First-principles data

When HoMn6Sn6 [P6/mmm, hexagonal] is calculated with r²SCAN, the volume of the conventional unit cell (Z = 1) is 250.9 Å³.

When Ag2RhO2F [P-3m1, trigonal] is calculated with r²SCAN, the volume of the conventional unit cell is 75.36 Å³, the number of atoms in the cell is 6 and the volume per atom is 12.56 Å³.

We ran PET-OMat-S+D3(BJ) (machine-learned potential) on TeBiBr [P3m1, trigonal] and found that its volume of the conventional unit cell (3 atoms) is 103.2 Å³ and its volume per atom is 34.40 Å³.

When Ir6SnGe [P4_2/mcm, tetragonal] is calculated with SevenNet-l3i5 (machine-learned potential) (remark: doubtful: it relaxed to a cell whose proportions differ from the given one's by over 8%), the volume of the conventional unit cell (16 atoms) is 243.7 Å³ and the volume per atom is 15.23 Å³.

We ran r²SCAN on Lu5IrPb2 [Cmcm, orthorhombic] and found that its volume of the conventional unit cell (Z = 4) is 808.6 Å³.

When Ag2BiSbS2Cl4 [Amm2] is calculated with HSE06+D3, the volume of the conventional unit cell is 477.4 Å³ and the number of atoms in the cell is 20.

We ran r²SCAN+D3(BJ) on SnPBr [P3m1] and found that its volume of the conventional unit cell is 80.63 Å³ and its number of formula units Z is 1.

When BaLu2F8 [C2, monoclinic] is calculated with PBE0, the volume of the conventional unit cell is 381.5 Å³ and the number of atoms in the cell is 22.

When cubic CaF2 is calculated with PET-OMat-S (machine-learned potential), the volume of the conventional unit cell (12 atoms) is 167.9 Å³.

When Nb2WMo3 [Cmm2, orthorhombic] is calculated with PBE, the volume of the conventional unit cell is 198.2 Å³, the number of atoms in the cell is 12 and the volume per atom is 16.52 Å³.

We ran r²SCAN on Na5Ni3O8 [C2/m, monoclinic] and found that its volume of the conventional unit cell (32 atoms) is 318.1 Å³ and its volume per atom is 9.940 Å³.

We ran SevenNet-0 (machine-learned potential) on Co4GeSi3 [R3, rhombohedral] and found that its volume of the conventional unit cell (hexagonal axes, 24 atoms) is 270.0 Å³ and its volume per atom is 11.25 Å³.

We ran r²SCAN on Rb2Al2Se3S [P1, triclinic] and found that its volume of the conventional unit cell is 249.6 Å³, its number of formula units Z is 1 and its volume per atom is 31.20 Å³.

When Hg4SSeTe2 [R3m, rhombohedral] is calculated with r²SCAN, the volume of the conventional unit cell (hexagonal axes) is 757.0 Å³ and the number of atoms in the cell is 24.

When PbCd3Se2Te2 [Pm, monoclinic] is calculated with PBE, the volume of the conventional unit cell (Z = 2) is 564.6 Å³ and the volume per atom is 35.28 Å³.

When SnTi2S6 [C2/m, monoclinic] is calculated with rVV10, the volume of the conventional unit cell (18 atoms) is 389.6 Å³.